First-principles data

According to DD-r2SCANH with spin-orbit coupling, chalcopyrite zinc germanium dinitride has an excess of the least direct gap over the band gap by DD-r2SCANH of 0.00 eV. At the DD-r2SCANH with spin-orbit coupling level, Ca4Te3S in P4/mmm shows an excess of the least direct gap over the band gap by DD-r2SCANH of 0.00 eV. According to DD-r2SCANH with spin-orbit coupling, LiBaCuGeSe4 in I-4 has an excess of the least direct gap over the band gap by DD-r2SCANH of 0.00 eV. According to DD-r2SCANH with spin-orbit coupling, Pb2CdS3 in P2_1/m has an excess of the least direct gap over the band gap by DD-r2SCANH of 0.26 eV.